First-principles data

PBEsol+D3 run on LiNaTeO₄ in I-4, #82 (remark: doubtful: it relaxed to a cell whose proportions differ from the given one's by over 8%) finished: unit cell volume = 221.7 Å³, number of formula units Z = 2
r2SCAN run on AlIn₃SbP₃ in Pmm2, #25 finished: cell volume V = 211.9 Å³, number of atoms in the cell = 8
HSE06+D3 run on ScAsTe₃ in R3m, #160 finished: volume of the conventional unit cell (hexagonal axes) = 400.7 Å³, number of formula units Z = 3
revPBE run on cubic perovskite CsCdF3 in Pm-3m finished: unit-cell volume = 99.41 Å³, number of atoms in the cell = 5